HfTa3Si8 [Amm2]
functional: optB88-vdW
unit cell volume (24 atoms): 378.2 Å³

TiTaC2 [Pmmn]
functional: MACE-MPA-0 (machine-learned potential)
cell volume: 85.31 Å³
number of formula units Z: 2
volume per atom: 10.66 Å³

TiNbMoAl [F-43m]
functional: DFT (PBE)
unit cell volume (Z = 4): 263.8 Å³

NiPtIr12 [P-1]
functional: DFT (PBEsol)
conventional cell volume (14 atoms): 194.6 Å³
volume per atom: 13.90 Å³

calcite-type zinc(II) carbonate
functional: r²SCAN+rVV10
unit cell volume (hexagonal axes, 30 atoms): 276.9 Å³

Cu2ZnSiS2Te2 [Fmm2]
functional: DFT (r2SCAN)
conventional cell volume: 704.9 Å³
number of atoms in the cell: 32

15R-barium manganese trioxide
functional: r²SCAN+U
volume of the conventional unit cell (hexagonal axes, 75 atoms): 993.8 Å³

CuPt3 [P4/mmm]
functional: MACE-MPA-0 (machine-learned potential)
cell volume V: 59.06 Å³
number of formula units Z: 1